Simulation summary

When Ge5Si11(001) [Cm, monoclinic] (terminated by half a plane of Ge over Si, Si, Ge, Si, Si, Si, Si, Si and Si, from the bulk band edges) is calculated with DFT-HSE06, the surface electron affinity is 4.0 eV.
When a two-dimensional structure of Mo3W2S2Se8 [Cm, monoclinic] (1 layer thick) is calculated with rVV10, the surface electron affinity is 4.0 eV.
We ran DFT-HSE06 on AlSiO4H(10-2) [P21/c, monoclinic] (terminated by O over O and SiH, from the bulk band edges) and found that its surface electron affinity is 1.4 eV.
We ran DFT-r2SCAN on Ga3BN2P2(11-20) [P3m1, trigonal] (5.0 Å thick film) and found that its surface electron affinity is 4.3 eV.
We ran DFT-PBEsol on a zinc substitutional on gallium (ZnGa) in a sheet of GaIn3Se3S (1/4 substitution) (remark: doubtful) and found that its electron affinity is 5.6 eV.
When schafarzikite-type MnSb2O4(210) (terminated by SbO2 over SbO2, O, Sb (out of SbO), O, Mn2Sb2, O, O, O (out of SbO), O, 2 O (out of SbO2), Sb (out of SbO2) and 2 Mn, from the bulk band edges) is calculated with DFT-HSE06, the surface electron affinity is 3.7 eV.
We ran DFT-HSE06 on the (10-11) surface of RbMgCl3 [P63/mmc] (ending in Cl (out of RbCl3) over RbCl, from the bulk band edges) and found that its surface electron affinity is 1.3 eV.
We ran DFT-PBEsol on a thin (110)-oriented layer of In2Cs2As2S (film thickness ~12 Å, plane indexed on the ordered lattice, K replacing the outermost Cs atoms) and found that its electron affinity is 2.8 eV.